First-principles data

PBEsol predicts that RbLiS (P4/nmm, tetragonal) has a cell volume (Z = 2) of 137.2 Å³ and a volume per atom of 22.86 Å³.
r²SCAN predicts that Nb₃Cr (Immm, orthorhombic) has a cell volume of 131.3 Å³, a number of atoms in the cell of 8 and a volume per atom of 16.41 Å³.
r²SCAN predicts that YBi₄ (R-3m, rhombohedral) has a cell volume (hexagonal axes) of 504.9 Å³ and a number of atoms in the cell of 15.
r2SCAN+rVV10 gives TlInCl₂ (Pmmn, orthorhombic) a cell volume (Z = 2) of 232.4 Å³ and a volume per atom of 29.05 Å³.
r²SCAN gives BeHgS₂ (Cm, monoclinic) a cell volume of 309.1 Å³ and a number of atoms in the cell of 16.
r²SCAN predicts that PaCoAs (P3m1, trigonal) has a cell volume (3 atoms) of 53.04 Å³.
r2SCAN+U gives Cs₂PuI₂Cl₄ (C2/m, monoclinic) a cell volume (18 atoms) of 712.4 Å³.
SevenNet-l3i5 (machine-learned potential) gives ZrV2C2 (Immm) a cell volume (Z = 2) of 124.0 Å³.
LDA gives Ga6PNSb4 (C222) a cell volume of 551.8 Å³ and a number of atoms in the cell of 24.
RPBE gives HfMoV2O8 (P2) a cell volume (12 atoms) of 152.2 Å³ and a volume per atom of 12.69 Å³.
r2SCAN+D3(BJ) gives WV2SnS8 (P2/m) (remark: doubtful) a cell volume (Z = 1) of 230.6 Å³.
EAM (force field) predicts that WMo (Cmmm) has a cell volume of 63.38 Å³ and a number of atoms in the cell of 4.
r2SCAN+U predicts that WF₃ (Pm-3m, cubic) has a cell volume (4 atoms) of 70.52 Å³ and a volume per atom of 17.63 Å³.
r2SCAN+rVV10 predicts that Rb₂Sc₂ZrTe₆ (C2/m, monoclinic) has a cell volume (22 atoms) of 784.1 Å³.
r2SCAN+U+rVV10 predicts that Sr₃FeO₅ (Immm, orthorhombic) has a cell volume of 254.0 Å³, a number of formula units Z of 2 and a volume per atom of 14.11 Å³.
EAM (force field) predicts that Pt2CuAl (P4/mmm) (remark: doubtful: it relaxed to a cell whose proportions differ from the given one's by over 8%) has a cell volume of 55.98 Å³ and a number of atoms in the cell of 4.
RPBE gives LuIn₂Ga (P4/mmm, tetragonal) a cell volume (Z = 1) of 94.57 Å³.
LDA+U predicts that EuAg2GaGe (I4mm) has a cell volume (10 atoms) of 198.0 Å³ and a volume per atom of 19.80 Å³.
PET-MAD-S 1.6+D3(BJ) (machine-learned potential) predicts that Ga₂Al₂Te₅Se (P1, triclinic) has a cell volume of 304.7 Å³ and a number of formula units Z of 1.
r²SCAN gives CaAsP₂ (C2/m, monoclinic) a cell volume of 341.6 Å³, a number of formula units Z of 4 and a volume per atom of 21.35 Å³.
PBEsol gives Ir2PtNi (Cmcm) a cell volume of 216.0 Å³ and a number of atoms in the cell of 16.
PBEsol gives elpasolite Cs₂KScCl₆ a cell volume of 1264 Å³ and a number of atoms in the cell of 40.
PBEsol predicts that C14 Laves phase TiFe₂ (P6₃/mmc, hexagonal) has a cell volume (12 atoms) of 141.9 Å³ and a volume per atom of 11.82 Å³.
GFN1-xTB (tight binding) predicts that PtNi₃Si₄ (Pm, monoclinic) (remark: doubtful: it relaxed to a cell whose proportions differ from the given one's by over 8%) has a cell volume of 116.3 Å³ and a number of formula units Z of 1.